Simulation summary

With r2SCAN+rVV10, we obtain for Rb2K2ZnBi2 (R-3m) a m* of holes parallel to the (001) plane of 2.0 m0 and an effective mass of holes in the c direction of 3.3 m0.
Calculations on Ag₅Al₂F₁₂ (C2/m) with r2SCAN yield a m_h* along a of 8.0 m0 and a m*_h,b of 16 m0.